First-principles data

Compound  Space group  Theory  Result
tetragonal Bi$_{2}$Se$_{2}$Cl$_{7}$  P4/n  r²SCAN + SOC  valence-band spin splitting Δ$_{v}$ 0.00 meV; spin-splitting coefficient α$_{VB}$ 0.00 eV Å; conduction band spin-splitting energy 0.00 meV; linear spin-splitting coefficient of the conduction band 0.00 eV Å
tetragonal BeCdSe$_{2}$  P$\bar{4}$m2  r2SCAN  Bader partial charge averaged over Cd sites 0.79 e; Bader partial charge averaged over Be sites 1.64 e; Bader partial charge averaged over Se sites -1.21 e